Zr₃AlN₂ in P6₃/mmc, no. 194 / DFT (r2SCAN) / N NQCC (absolute value): 0.154 MHz / highest nuclear quadrupole resonance frequency of nitrogen: 0.116 MHz